DFT results

r2SCAN meta-GGA predicts that monoclinic Y4Co2Ga5 (No. 10) has a cell volume per atom of 20.3 A^3/atom.